Calculated properties

Q: What does hybrid DFT (HSE06) give for N-site O in AlN2Sc [No. 26] (site 2b at 0.5 0.36 0.1)?
A: The ε(0/+1) − Ev is 3.66 eV, the Ec − ε(0/+1) is 0.57 eV, the ε(-1/0) − Ev is 4.05 eV and the Ec − ε(-1/0) is 0.18 eV.

Q: What does hybrid DFT (HSE06) give for N on O's site in scheelite-type KTcO4 [I41/a]?
A: The ε(-1/0) − Ev is 2.87 eV and the Ec − ε(-1/0) is 1.90 eV.

Task: estimate the r2SCAN+rVV10 with HSE06 band edges result for Ga-site Si in 2H-gallium(III) antimonide.
Answer: ε(0/+1) − Ev 0.73 eV and Ec − ε(0/+1) 0.01 eV

Q: What does DFT (r2SCAN) give for substitutional Se next to an interstitial H atom in diamond cubic elemental silicon [No. 227]?
A: The ε(0/+1) − Ev is 0.76 eV.

Q: What does r2SCAN with HSE06 band edges give for interstitial Ge in CaGeO3 perovskite [Pnma] (remark: further charges may be stable)?
A: The ε(+2/+4) − Ev is 2.33 eV, the Ec − ε(+2/+4) is 1.56 eV and the ε(0/+2) − Ev is 3.69 eV.

Task: estimate the DD-RSH-CAM result for Zr on Y's site in Y3Au3Bi4 [I-43d].
Answer: ε(0/+1) − Ev 0.60 eV and Ec − ε(0/+1) 0.00 eV

Task: estimate the r2SCAN with HSE06 band edges result for O-site N in AlVO4 (aluminium orthovanadate) [No. 12] (site 4i at 0.14 0 0.01) (remark: further charges may be stable).
Answer: ε(+2/+3) − Ev 1.30 eV and Ec − ε(+2/+3) 2.57 eV

Task: estimate the hybrid DFT (HSE06) result for Zr on Ba's site in Ba2Zr7O16 [R-3] (remark: further charges may be stable).
Answer: ε(+1/+2) − Ev 4.67 eV and Ec − ε(+1/+2) 0.75 eV

Q: What does hybrid DFT (HSE06) give for N vacancy in alpha-Si3N4 [P31c] (site 2a at 0 0 0.29)?
A: The ε(-3/-2) − Ev is 5.30 eV and the Ec − ε(-3/-2) is 0.84 eV.

Q: What does r2SCAN with HSE06 band edges give for a vacancy on the O sublattice in Mg3TeO6 (magnesium orthotellurate) [No. 148] (site 18f at 0.03 0.2 0.4) (remark: further charges may be stable)?
A: The ε(+1/+2) − Ev is 2.29 eV, the Ec − ε(+1/+2) is 2.81 eV, the ε(0/+1) − Ev is 2.58 eV and the Ec − ε(0/+1) is 2.52 eV.

Q: What does r2SCAN with HSE06 band edges give for Al on Ti's site in Sr2TiO3F2 [P4/nmm] (remark: further charges may be stable)?
A: The ε(-1/0) − Ev is 1.03 eV and the Ec − ε(-1/0) is 2.93 eV.

Q: What does hybrid DFT (HSE06) give for Mg vacancy in MgHf2O5 [Cmcm]?
A: The ε(-2/-1) − Ev is 1.76 eV and the Ec − ε(-2/-1) is 4.69 eV.

Q: What does hybrid DFT (HSE06) give for Li on Zn's site in Cd3ZnO4 [Pmn21]?
A: The ε(-1/+1) − Ev is 0.30 eV and the Ec − ε(-1/+1) is 1.00 eV.

Task: estimate the r2SCAN with HSE06 band edges result for Cu-site Cr in Cu3PSSe3 [No. 8] (site 4b at 0.02 0.26 0.53).
Answer: ε(0/+1) − Ev 0.66 eV and Ec − ε(0/+1) 0.47 eV

Task: estimate the r2SCAN with HSE06 band edges result for Cu-site Zn in CuLiO [No. 139].
Answer: ε(0/+1) − Ev 1.59 eV, Ec − ε(0/+1) 0.70 eV, ε(-1/0) − Ev 1.97 eV and Ec − ε(-1/0) 0.32 eV

Task: estimate the DD-RSH-CAM result for Li-site Ni in LiNb3O8 (lithium triniobate) [No. 63] (remark: further charges may be stable).
Answer: ε(+1/+3) − Ev 1.01 eV and Ec − ε(+1/+3) 4.75 eV

Task: estimate the r2SCAN with HSE06 band edges result for the Ge self-interstitial in AgAlGe2O6 [No. 15] (remark: further charges may be stable).
Answer: ε(0/+1) − Ev 2.57 eV and Ec − ε(0/+1) 0.67 eV

Q: What does hybrid DFT (HSE06) give for Hf-site Ta next to a vacancy on the Hf sublattice in HfZrO4 (hafnium zirconate) [No. 7] (an ordered alloy) (remark: Ta_Hf–v_Hf(-4) may not be converged; Ta_Hf–v_Hf(-5) may not be converged)?
A: The ε(-5/-4) − Ev is 5.44 eV and the Ec − ε(-5/-4) is 0.15 eV.

Task: estimate the DD-RSH-CAM result for an interstitial H atom in CaF2Na2O7Si2Zr [No. 14].
Answer: ε(-1/+1) − Ev 6.48 eV and Ec − ε(-1/+1) 3.00 eV

Task: estimate the r2SCAN with HSE06 band edges result for Al-site Cr in Al3NO3 [No. 166] (site 9d at 0.5 0 0.5) (remark: further charges may be stable).
Answer: ε(+1/+2) − Ev 0.28 eV, Ec − ε(+1/+2) 5.57 eV, ε(0/+1) − Ev 1.58 eV, Ec − ε(0/+1) 4.27 eV, ε(-1/0) − Ev 5.18 eV and Ec − ε(-1/0) 0.67 eV

Task: estimate the PBE0 result for O-site N next to the Ga self-interstitial in β-gallium sesquioxide [No. 12].
Answer: ε(0/+2) − Ev 4.54 eV

Task: estimate the r2SCAN with HSE06 band edges result for O-site N in rutile tin(IV) oxide (remark: further charges may be stable).
Answer: ε(-1/0) − Ev 2.54 eV and Ec − ε(-1/0) 0.30 eV

Task: estimate the hybrid DFT (HSE06) result for Mo on Bi's site in Cs5BiMo4O16 [C2/c].
Answer: ε(+2/+3) − Ev 0.93 eV, Ec − ε(+2/+3) 3.94 eV, ε(+1/+2) − Ev 1.80 eV, Ec − ε(+1/+2) 3.07 eV, ε(0/+1) − Ev 2.73 eV and Ec − ε(0/+1) 2.14 eV

Q: What does r2SCAN with HSE06 band edges give for interstitial Cu in Mo2O4(P2O7) [Pnma] (remark: further charges may be stable)?
A: The ε(+1/+2) − Ev is 1.99 eV and the Ec − ε(+1/+2) is 2.23 eV.